First-principles data

At the r2SCAN level, Ba3ZnSb2O9 [P-3m1] shows a Ba phonon band center of 115 cm⁻¹, a Zn phonon band center of 157 cm⁻¹, a Sb phonon band center of 235 cm⁻¹ and an O phonon band center of 378 cm⁻¹.
At the r2SCAN level, CsPr(CO₃)₂ [P-1] shows a Cs phonon band center of 66 cm⁻¹, a Pr phonon band center of 140 cm⁻¹, a C phonon band center of 1003 cm⁻¹ and an O phonon band center of 488 cm⁻¹.
At the r2SCAN level, Sn₅O₂(PO₄)₂ [P-1] shows a Sn phonon band center of 125 cm⁻¹, a P phonon band center of 628 cm⁻¹ and an O phonon band center of 463 cm⁻¹.
According to r²SCAN+U, CrWF₆ [R-3] has a Cr phonon band center of 344 cm⁻¹, a W phonon band center of 161 cm⁻¹ and a F phonon band center of 323 cm⁻¹.
At the r2SCAN level, Ca₂GaGeN [P2₁/m] shows a Ca phonon band center of 182 cm⁻¹, a Ga phonon band center of 185 cm⁻¹, a Ge phonon band center of 150 cm⁻¹ and a N phonon band center of 393 cm⁻¹.
According to r²SCAN+rVV10, Sr4SbNTe [Cmcm] has a Sr phonon band center of 111 cm⁻¹, a Sb phonon band center of 92 cm⁻¹, a N phonon band center of 340 cm⁻¹ and a Te phonon band center of 82 cm⁻¹.
At the r²SCAN+U level, BaSn₂VF₈ [P-1] shows a Ba phonon band center of 91 cm⁻¹, a Sn phonon band center of 128 cm⁻¹, a V phonon band center of 247 cm⁻¹ and a F phonon band center of 248 cm⁻¹.
At the r²SCAN+rVV10 level, RbErZnTe₃ [Cmcm] shows a Rb phonon band center of 68 cm⁻¹, an Er phonon band center of 91 cm⁻¹, a Zn phonon band center of 130 cm⁻¹ and a Te phonon band center of 101 cm⁻¹.